r2SCAN gives W2PuO7 (Cmc2_1, no. 36) (remark: the magnetic order is undecided) a total spin moment per formula unit of 0.00 μB.
r2SCAN gives hexagonal GaInO3 (P6_3/mmc, no. 194) a total spin moment per formula unit of 0.00 μB.
r²SCAN+rVV10 gives Sc3S4 (Pm-3m, no. 221) a total spin moment per formula unit of 0.00 μB.
r2SCAN gives WMn2B4 (Immm) a total spin moment per formula unit of 4.20 μB.
r2SCAN predicts that spinel vanadium ferrite has a total spin moment per formula unit of 7.0 μB.
PBEsol gives Mn7Pd (Fm-3m, no. 225) (remark: doubtful: the cells may be in different spin or electronic states, so their differences needn't come from the stated change; another spin order may be lower) a total spin moment per formula unit of 1.03 μB.
TASK predicts that TmAu2 (I4/mmm) (remark: other calculations of this phase find no net moment) has a total spin moment per formula unit of 1.60 μB.
r2SCAN gives CoCu2Sr2O2Se2 (I4/mmm, no. 139) a total spin moment per formula unit of 0.00 μB.
r2SCAN predicts that CrBe8Si7As12P4 (P1) has a total spin moment per formula unit of 0.00 μB.
r²SCAN+rVV10 predicts that RbAgScF6 (Imma) has a total spin moment per formula unit of 0.00 μB.
r2SCAN predicts that IrGaScFeO6 (P3m1, no. 156) has a total spin moment per formula unit of 0.00 μB.
r2SCAN predicts that Ni4Zr3Ge4 (Immm, no. 71) has a total spin moment per formula unit of 0.00 μB.
r2SCAN predicts that Sc2SbTe (P6_3/mmc, no. 194) has a total spin moment per formula unit of 0.00 μB.
PBEsol predicts that BaEuV2O6 (P4/mmm) (remark: another spin order may be lower) has a total spin moment per formula unit of 7.05 μB.
r2SCAN predicts that NdCrB2O6 (R-3, no. 148) (remark: 4f moments left out) has a total spin moment per formula unit of 0.00 μB.
HSE06 predicts that AlCsSi7P2 (P2_1/m, no. 11) has a total spin moment per formula unit of 0.00 μB.
r2SCAN gives Nb2VMo2ReAl2 (C2) a total spin moment per formula unit of 0.36 μB.
r2SCAN predicts that MoCr2Na3O6 (C2/m, no. 12) (remark: the magnetic order is undecided) has a total spin moment per formula unit of 3.0 μB.
r²SCAN+rVV10 predicts that NASICON-type silver zirconium phosphate has a total spin moment per formula unit of 0.00 μB.
revPBE+D3 predicts that CsCl-type RuZr has a total spin moment per formula unit of 0.00 μB.
r2SCAN predicts that Pt2SrO4 (P4_2/mmc, no. 131) has a total spin moment per formula unit of 0.00 μB.
r²SCAN+rVV10 predicts that SnCdAg2Te4 (I-42m, no. 121) has a total spin moment per formula unit of 0.00 μB.
r2SCAN gives Ga3Ru (P4_2/mnm, no. 136) a total spin moment per formula unit of 0.00 μB.
HSE06 predicts that Cu2MgSrP2 (P6_3/mmc, no. 194) has a total spin moment per formula unit of 0.00 μB.
r²SCAN+rVV10 predicts that EuAcCl4 (C2/c) has a total spin moment per formula unit of 7.06 μB.
r²SCAN+U gives beryllium molybdate (BeMoO4) (P3_121, no. 152) a total spin moment per formula unit of 0.00 μB.
r²SCAN+rVV10 gives thallium cadmium chloride (TlCdCl3) (Pnma, no. 62) a total spin moment per formula unit of 0.00 μB.
r2SCAN predicts that bismuth(III) oxide (Bi2O3) (R-3, no. 148) has a total spin moment per formula unit of 0.00 μB.
r2SCAN gives ReHfBa2N5 (P4/nmm, no. 129) a total spin moment per formula unit of 0.00 μB.
r2SCAN gives Ni2CuO4 (P-1, no. 2) a total spin moment per formula unit of 0.00 μB.
r2SCAN predicts that YPt2Si2 (P4/nmm) has a total spin moment per formula unit of 0.00 μB.
r²SCAN+rVV10 gives InAlSe2S (Cmc21) a total spin moment per formula unit of 0.00 μB.